First-principles data

Calculations on triclinic PbC2O4 (P-1, triclinic) with HSE yield a calculated smallest valence-to-conduction band separation at the same k-point of 4.18 eV, a calculated fundamental gap including spin–orbit effects of 4.09 eV and a calculated smallest direct gap including spin–orbit coupling (SOC) of 4.11 eV.